{"compound": "CuCrS2", "space_group": "R3m", "method": "SevenNet-l3i5 (machine-learned potential)", "cell volume (hexagonal axes) [Å³]": 197.3, "number of atoms in the cell": 12, "volume per atom [Å³]": 16.45}
{"compound": "Fe4Co8SiGe3", "space_group": "Pm-3m", "method": "DFT (PBEsol)", "unit cell volume [Å³]": 177.6, "number of formula units Z": 1}
{"compound": "Y2TeSe2", "space_group": "Immm", "method": "r²SCAN+rVV10", "cell volume V [Å³]": 316.5, "number of atoms in the cell": 10}
{"compound": "Cr2Pt9Cu", "space_group": "P4/mmm", "method": "DFT (PBEsol)", "unit cell volume [Å³]": 171.3, "number of atoms in the cell": 12}
{"compound": "Y2In2AlN5", "space_group": "R-3m", "method": "DFT (PBEsol)", "unit cell volume (hexagonal axes) [Å³]": 372.1, "number of formula units Z": 3, "volume per atom [Å³]": 12.40}
{"compound": "SiGe", "space_group": "I-4m2", "method": "DFT (PBEsol)", "unit-cell volume [Å³]": 255.7, "number of formula units Z": 6}
{"compound": "YIn2GaAl3N7", "space_group": "Cm", "method": "PET-MAD-S 1.6 (machine-learned potential)", "unit cell volume (28 atoms) [Å³]": 360.4, "volume per atom [Å³]": 12.87}
{"compound": "VS2", "space_group": "P-3m1", "method": "DFT-LDA", "conventional cell volume (Z = 1) [Å³]": 46.77, "volume per atom [Å³]": 15.59}
{"compound": "Cd4ZnS3Te2", "space_group": "R3m", "method": "DFT (PBEsol)", "cell volume V (hexagonal axes) [Å³]": 811.7, "number of formula units Z": 3}
{"compound": "AuSiP2", "space_group": "P-4m2", "method": "DFT (r2SCAN)", "unit cell volume [Å³]": 77.80, "number of formula units Z": 1}
{"compound": "Ta4VW", "space_group": "Pmmm", "method": "DFT (PBEsol)", "unit cell volume (Z = 2) [Å³]": 198.9, "volume per atom [Å³]": 16.58}
{"compound": "Y4RhSn8", "space_group": "Pmm2", "method": "DFT (r2SCAN)", "unit-cell volume [Å³]": 330.7, "number of atoms in the cell": 13, "volume per atom [Å³]": 25.44}
{"compound": "NiAg8", "space_group": "I4/mmm", "method": "BEEF-vdW", "conventional cell volume [Å³]": 318.5, "number of atoms in the cell": 18}
{"compound": "InAl4P5", "space_group": "I-4m2", "method": "DFT (r2SCAN)", "cell volume V [Å³]": 430.0, "number of formula units Z": 2}
{"compound": "NiCo3B2", "space_group": "Fmm2", "method": "PET-OMat-S (machine-learned potential)", "unit cell volume [Å³]": 207.8, "number of atoms in the cell": 24}
{"compound": "Ba6Sc2Ti4O17", "space_group": "P63/mmc", "method": "hybrid DFT (HSE06)", "unit-cell volume (58 atoms) [Å³]": 852.0}
{"compound": "CaTi2Ir2", "space_group": "I4/mmm", "method": "optB88-vdW", "unit-cell volume [Å³]": 195.4, "number of atoms in the cell": 10}
{"compound": "MnO(SeO3)", "space_group": "P2_1/m", "method": "r²SCAN+rVV10", "volume of the conventional unit cell (12 atoms) [Å³]": 140.9}
{"compound": "BaCaTiO4", "space_group": "C2/m", "method": "DFT (PBE)", "unit-cell volume (Z = 4) [Å³]": 454.4}
{"compound": "Sc4AuGeO", "space_group": "Cmcm", "method": "DFT (r2SCAN)", "unit cell volume (28 atoms) [Å³]": 511.3}
{"compound": "SeO2", "space_group": "Cmce", "method": "r²SCAN+rVV10", "conventional cell volume [Å³]": 2095, "number of atoms in the cell": 120}
{"compound": "MgTi3V5O16", "space_group": "P1", "method": "r²SCAN+U", "volume of the conventional unit cell [Å³]": 272.8, "number of formula units Z": 1}
{"compound": "cubic elpasolite Rb2KVF6", "method": "DFT (PBE)", "volume of the conventional unit cell [Å³]": 715.0, "number of atoms in the cell": 40}
{"compound": "Ga2InAs3", "space_group": "P3m1", "method": "r²SCAN+D3(BJ)-ATM+SOC", "volume of the conventional unit cell (6 atoms) [Å³]": 146.1}
{"compound": "CrZrSe3F", "space_group": "P3m1", "method": "r²SCAN+rVV10", "volume of the conventional unit cell (Z = 1) [Å³]": 118.5}
{"compound": "MoAgNi2", "space_group": "I4/mmm", "method": "rev-vdW-DF2", "unit cell volume [Å³]": 106.2, "number of atoms in the cell": 8, "volume per atom [Å³]": 13.27}
{"compound": "Sb2O5", "space_group": "C2/c", "method": "B3LYP", "cell volume (28 atoms) [Å³]": 332.4, "volume per atom [Å³]": 11.87}
{"compound": "Mn3WO6", "space_group": "R3", "method": "r²SCAN+U+rVV10", "cell volume (hexagonal axes) [Å³]": 341.7, "number of formula units Z": 3, "volume per atom [Å³]": 11.39}
{"compound": "Ba3Dy2O5Cl2", "space_group": "I4/mmm", "method": "DFT (r2SCAN)", "unit cell volume [Å³]": 487.4, "number of atoms in the cell": 24}
{"compound": "LaYAl2", "space_group": "P4/mmm", "method": "DFT (PBEsol)", "cell volume [Å³]": 98.04, "number of atoms in the cell": 4}
{"compound": "Ba2CN2Br2", "space_group": "C2/m", "method": "DFT (r2SCAN)", "cell volume [Å³]": 375.6, "number of formula units Z": 2}
{"compound": "Cs3NbTe2S2", "space_group": "Fmm2", "method": "r²SCAN+rVV10", "unit cell volume (Z = 4) [Å³]": 1354}